| compound | space group | theory | result |
|---|---|---|---|
| V<sub>2</sub>CrFe | P4/mmm | DFT (r2SCAN) | conventional cell volume 50.68 Å³; number of formula units Z 1 |
| SrPb2As2 | R-3m | rev-vdW-DF2 | volume of the unit cell (hexagonal axes, 15 atoms) 456.4 Å³ |
| Cs<sub>2</sub>Al<sub>2</sub>Sb<sub>2</sub>S | C2/m | TM | cell volume 462.6 Å³; number of formula units Z 2; volume per atom 33.04 Å³ |
| BaCdSiSe<sub>4</sub> | Fdd2 | r2SCAN+rVV10 | conventional cell volume (Z = 32) 6532 Å³; volume per atom 29.16 Å³ |
| CaPdPO<sub>6</sub> | P312 | DFT (r2SCAN) | unit-cell volume (Z = 1) 102.6 Å³; volume per atom 11.40 Å³ |
| Al<sub>3</sub>GaSn<sub>4</sub>Te<sub>4</sub> | Pm | HSE06+D3(BJ) | conventional cell volume 370.8 Å³; number of formula units Z 1 |
| Cu<sub>2</sub>CoCrO<sub>4</sub> | C2/m | HISS | unit cell volume (16 atoms) 164.3 Å³; volume per atom 10.27 Å³ |
| AgYTe<sub>2</sub> | R3m | HSE03 | unit-cell volume (hexagonal axes, 12 atoms) 450.1 Å³; volume per atom 37.51 Å³ |
| CrGe<sub>9</sub>O<sub>20</sub> | C2/m | PBE+U | unit cell volume (Z = 2) 586.2 Å³; volume per atom 9.770 Å³ |
| Sc4Pt3Au | R-3m | DFT (r2SCAN) | volume of the conventional unit cell (hexagonal axes, 24 atoms) 434.9 Å³ |
| NiFe | Pmma | DFT-PBEsol | unit cell volume (Z = 2) 43.10 Å³; volume per atom 10.78 Å³ |
| TlNb<sub>3</sub>O<sub>8</sub> | P2<sub>1</sub>/m | DFT (r2SCAN) | cell volume 384.2 Å³; number of atoms in the cell 24; volume per atom 16.01 Å³ |